With r²SCAN, we obtain for Mg2WB6 [P6/mmm] a DOS at EF of 0.16 per eV per atom.
With r²SCAN, we obtain for Sc2Pd6Pt [Fmmm] a DOS at EF of 0.43 per eV per atom.